DFT results

compound & symmetry & system & theory & remark & result \\
\hline
Li3Tl3MgBr8 & R-3m & - & r2SCAN+rVV10 & - & hole mass (in the ab plane) 2.1 m_e; hole mass (along c) 0.30 m_e \\
tetragonal intermetallic Ti$_4$MnCu$_3$ & No. 123 & - & hybrid DFT (HSE06) & - & calculated band gap 0.00 eV \\
tetragonal Ag2 Bi1 Sb1 Se4 & No. 119 & - & DFT (r2SCAN) & - & interband ε2 (0.5 eV) 40; interband ε2 (0.75 eV) 39; interband ε2 (1 eV) 35; interband ε2 (1.25 eV) 24; interband ε2 (1.5 eV) 22; interband ε2 (2 eV) 20 \\
monoclinic Cr1 Cu1 P2 S6 & No. 14 & - & r2SCAN+rVV10 & - & energy above hull 0.0 meV/atom; cohesive energy 3.85 eV/atom; density 3.12 g/cm³ \\
trigonal C1 Ge6 Sc10 & No. 162 & (10$\bar{1}$0) surface, outermost layer 2 Ge, subsurface 2 Sc & DFT (r2SCAN) & - & work function 4.74 eV \\
Ta2VO6 & P42/mnm & +2% biaxial strain in the (100) plane, other dimensions held & DFT (PBEsol) & not the ground state & largest spin moment on one atom 2.278 μB; energy relative to the unstrained cell 11.46 meV/atom; mean in-plane stress, positive in tension 8.405 GPa \\
Mg6ZnFeO8 & P4/mmm & - & r2SCAN+U & - & electron density of states mass 0.36 m_e; effective density of conduction states at 300 K 5.5e+18 per cm³; distance to the next conduction band of its spin 0.65 eV; hole mass 29 m_e; hole density of states mass 11 m_e; effective density of valence states at 300 K 9.6e+20 per cm³ \\
C12H16MoO7P & P-1 & - & r2SCAN+rVV10 & - & volume 9.4 Å³/atom \\
rhombohedral intermetallic Pt$_3$Ag$_5$ & No. 166 & - & DFT (r2SCAN) & metallic, and in good metals electrons carry most of the heat & electronic thermal conductivity by Wiedemann Franz at 300 K 130 W/(m K); bulk over shear modulus 3.39; longitudinal sound speed 3.94 km/s; transverse sound speed 1.81 km/s; mean sound speed 2.04 km/s; Debye temperature 240 K; minimum lattice thermal conductivity 0.65 W/(m K) \\
hexagonal intermetallic Lu$_2$OsAl$_3$ & No. 194 & (10$\bar{1}$2) surface & DFT (r2SCAN) & - & surface energy 1.57 J/m2 \\
monoclinic Cl1 Mo1 O4 Sm1 & No. 12 & - & DFT (r2SCAN) & - & bulk modulus 75 GPa \\
Sr3LaAl3TaO12 & Cmmm & - & DFT (r2SCAN) & - & plasma frequency 1.39 eV; rms Fermi velocity 1.80 ×10⁵ m/s; resistivity times mean free path 48.0 ×10⁻¹⁶ Ω m²; lowest plasma frequency 1.26 eV; highest plasma frequency 1.55 eV; resistivity times mean free path along best axis 37.6 ×10⁻¹⁶ Ω m² \\
orthorhombic Al1 Cl1 O1 & No. 29 & (010) surface, outermost layer Cl, subsurface Al, from the bulk band edges & hybrid DFT (HSE06) & - & surface electron affinity 3.38 eV \\
triclinic C$_8$H$_{21}$NO$_3$Se & No. 2 & - & r2SCAN+SOC & - & valence spin splitting 0.00 meV; valence spin splitting coefficient α 0.00 eV Å; conduction spin splitting 0.00 meV; conduction spin splitting coefficient α 0.00 eV Å \\
PbN3Br & P21/m & on the lattice of PbN3Cl & DFT (PBEsol) & - & median energy of the optical transitions 4.989 eV \\
orthorhombic AuSb$_3$ (gold antimonide) & No. 65 & - & r2SCAN+rVV10 & - & absorption of a small sphere in water (400 to 700 nm) 5.1 μm²/μm³; absorption of a small sphere in water (700 to 1350 nm) 1.0 μm²/μm³ \\